Computed values

DFT-PBEsol predicts that Al4In2P3As3 [P3m1, no. 156] has a unit-cell volume of 279.0 Å³ and a number of atoms in the cell of 12.